DFT results

When the (010) surface plane of Pt3Ni3Mn2 (space group Pmmm) (Ni2Pt2 termination above Mn2NiPt) is calculated with r2SCAN, the work function Φ is 4.94 eV.

When Co4K10O9 (space group P1) is calculated with r²SCAN+U, the shear modulus of elasticity is 12 GPa and the Young's modulus of elasticity is 33 GPa.

When TiHfC2 (space group R-3m) is calculated with r²SCAN+rVV10, the formation energy per atom is -1.02 eV per atom.

When ferrous chromite (space group I4_1/amd) is calculated with r²SCAN+U shifted to the HSE06 gap, the long-wavelength refractive index is 2.18, the ε∞ is 4.77, the index of refraction n for 589 nm light is 2.29, the Δn (long-wavelength limit) is 0.069, the birefringence at a wavelength of 589 nm is 0.121 and the energy at which direct absorption first reaches 1 per micrometre is 2.74 eV. As measured, FeCr2O4 (chromite, Fd-3m) has a refractive index of 2.16 (at 589 nm).

When Al2CoTi (space group P4/mmm) is calculated with PBEsol, the density of states within about 0.2 eV of the Fermi energy is 0.849 states/eV per atom, the avg. Fermi velocity vF is 3.142 10⁵ m/s, the spin polarisation of the electronic states near the Fermi level is -1.15 %, the G_Hill is 79.75 GPa, the VRH Young's modulus is 201.2 GPa and the elastic stiffness constant C11 is 201.8 GPa.

When InPdF5 (space group P2_1) is calculated with r2SCAN, the formation energy per atom is -2.17 eV per atom.

We ran r2SCAN on CrFe3 (space group Immm) and found that its ε2^inter(0.5 eV) is 50, its ε2^inter(0.75 eV) is 42, its ε2^inter(1 eV) is 40, its ε2^inter(1.25 eV) is 35, its ε2^inter(1.5 eV) is 31 and its ε2^inter(2 eV) is 26.

We ran r2SCAN on Pt4Pd3Ir (space group I4/mmm) and found that its real dielectric function ε1(633 nm) is -24 and its optical dielectric constant (imaginary part, 633 nm) is 23.